With r2SCAN+U+rVV10 shifted to the HSE06 gap, we obtain for MnNa<sub>2</sub>RbCl<sub>6</sub> (P1) a calculated onset above band gap of 0.07 eV, an onset of direct absorption at 10 per μm of 2.69 eV, a direct absorption at 589 nm of 0.00 per μm and an efficiency of an ideal solar cell 0.5 μm thick by direct absorption of 17.0 %.
Calculations on the SnSrGeO<sub>5</sub>(100) surface (C2/c) (top layer O, then O and SrSnGeO, from the bulk band edges) with HSE06 yield a surface electron affinity of 3.48 eV.
With r2SCAN+rVV10, we obtain for Rb3CuAu3 (Cmcm) a density of 7.37 g/cm³, an energy above competing phases of 101 meV/atom, a cohesive energy of 2.69 eV/atom and a states at Fermi level of 0.25 per eV per atom.
With PBEsol+DMFT, we obtain for Heusler AlCo<sub>2</sub>Ti (Fm-3m) (under uniaxial strain of +3% in the [001] direction, other dimensions fixed) a largest lasting moment of a d shell in the paramagnet of 0.352 μB, a largest instantaneous moment of a d shell of 1.582 μB and a mass enhancement of the quasiparticles of 1.666.